(101) CaNiP2O7 surface [P-1], O termination above Ni | r2SCAN+U | filled surface states above valence top 0.40 eV | empty surface states below conduction bottom 0.27 eV | tensile surface stress averaged over directions 0.1 N/m
(001) Co3(BO3)2 kotoite surface, Co termination above 2 O | r2SCAN+U | filled surface states above valence top 0.14 eV | empty surface states below conduction bottom 0.33 eV | tensile surface stress averaged over directions -0.7 N/m
(110) ordered MgSn0.5Ge0.5N2 surface [Pmn2_1], GeN termination above MgN | r2SCAN | filled surface states above valence top 0.40 eV | tensile surface stress averaged over directions -0.3 N/m
ilmenite-type MgGeO3 [R-3], (10-11) surface, ending in O over Ge | r2SCAN | filled surface states above valence top 0.85 eV | empty surface states below conduction bottom 0.22 eV | tensile surface stress averaged over directions -0.1 N/m
Ba2YGaTe5 [Cmc21], (010) surface, ending in YTe over Te | r2SCAN+rVV10 | filled surface states above valence top 0.25 eV | tensile surface stress averaged over directions 0.4 N/m
β-CrPO4 [Cmcm], (112) surface, ending in O over O | r2SCAN+U | filled surface states above valence top 0.20 eV | empty surface states below conduction bottom 0.65 eV | tensile surface stress averaged over directions 2.6 N/m